ZnBe2N2 (I-4m2) by BEEF-vdW => unit cell volume 189.6 Å³, number of atoms in the cell 20, volume per atom 9.480 Å³
SrO (P63/mmc) by LDA => unit cell volume (Z = 2) 64.32 Å³
Hf-Rh-Ga compound Hf$_{6}$RhGa$_{2}$ (P-62m) by r2SCAN => unit-cell volume (9 atoms) 175.6 Å³
In$_{2}$BAlSb$_{4}$ (Pm) by PBE => volume of the unit cell (Z = 1) 240.0 Å³
V$_{3}$Mo$_{3}$Si$_{2}$ (vanadium molybdenum silicide) (R32) by r2SCAN => unit cell volume (hexagonal axes, 24 atoms) 326.7 Å³, volume per atom 13.61 Å³
InN (P-6m2) by rSCAN => unit cell volume (Z = 1) 26.14 Å³
InS (P-3m1) by r2SCAN+rVV10 => unit cell volume (Z = 2) 105.3 Å³, volume per atom 26.33 Å³
Cs$_{4}$GeP$_{4}$S$_{12}$ (C2/c) by r2SCAN+rVV10 => volume of the conventional unit cell 2452 Å³, number of atoms in the cell 84, volume per atom 29.19 Å³